Simulation summary

cadmium sulfide (R3m)
functional: LDA
unit-cell volume (hexagonal axes, 30 atoms): 722.3 Å³

Rb2TcI5Br (I4mm)
functional: r2SCAN+rVV10
unit cell volume (Z = 2): 690.3 Å³
volume per atom: 38.35 Å³